Calculated properties

Cd2SnSiAs4 in I-42m, #121 | MACE-MPA-0 (machine-learned potential) | heat of formation: -0.10 eV per atom
CsIrF6 in R-3m, #166 | SevenNet-0 (machine-learned potential) | heat of formation: -1.93 eV per atom
LaMgPd5P2 in P4/mmm, #123 | r2SCAN | heat of formation: -0.91 eV per atom
InSbSTe2 in C2/m, #12 | r2SCAN+D4 | heat of formation: -0.39 eV per atom